Formula & Space group & Theory & dip position in the reflection spectrum [nm] & Reflectance R(λ$_{dip}$) [%] \\
\hline
NbRhGa & P6$_{3}$/mmc & DFT-r2SCAN & 630 & 58 \\
ScPt$_{9}$Sn$_{2}$ & P4/mmm & DFT-r2SCAN & 700 & 54 \\
Li$_{2}$PdPtH$_{6}$ & R$\bar{3}$ & DFT-r2SCAN & 610 & 41 \\
YIrBN & P4/nmm & DFT-r2SCAN & 490 & 28 \\
Ti$_{6}$Co$_{2}$Ir & Immm & DFT-r2SCAN & 400 & 54 \\
KCr$_{2}$O$_{4}$ & P2/m & r²SCAN+U & 630 & 7 \\
Mn$_{3}$Fe$_{5}$ & Cmmm & DFT-r2SCAN & 420 & 52 \\
Ba$_{4}$Pd$_{2}$Pt & I$\bar{4}$2d & DFT-r2SCAN & 550 & 31 \\
YScIr2Ge4 & Immm & DFT-r2SCAN & 680 & 41 \\
LaPd$_{2}$BiAs & P4/nmm & DFT-r2SCAN & 700 & 44 \\
YPd$_{2}$Zn$_{10}$ & Fmmm & DFT-r2SCAN & 390 & 53 \\
SrLa2MgN & P4/mmm & r²SCAN+rVV10 & 480 & 45 \\
RbZn$_{2}$F$_{6}$ & P$\bar{3}$1m & DFT-r2SCAN & 640 & 11 \\
La3Si4 & Immm & DFT-r2SCAN & 460 & 36 \\
Ca$_{2}$RhAu & P4/mmm & DFT-r2SCAN & 530 & 57 \\
Ba$_{2}$PdIn$_{3}$ & Cm & DFT-r2SCAN & 470 & 47 \\
SrCaPdGa & Amm2 & DFT-r2SCAN & 600 & 54 \\
YbPt2Si2 & I4/mmm & DFT-r2SCAN & 400 & 31 \\
TmZn$_{12}$ & I4/mmm & DFT-r2SCAN & 660 & 60 \\
CuZn$_{2}$SnSe$_{4}$ & I$\bar{4}$2m & r²SCAN+rVV10 & 590 & 20 \\
TbCoGa5 & P4/mmm & DFT-r2SCAN & 620 & 51 \\
Mg$_{4}$ZrTa$_{3}$N$_{8}$ & R$\bar{3}$m & DFT-r2SCAN & 580 & 6 \\
HfPdZn11 & C2/m & DFT-r2SCAN & 470 & 53 \\
CoAl$_{6}$ & Cmcm & DFT-r2SCAN & 460 & 64 \\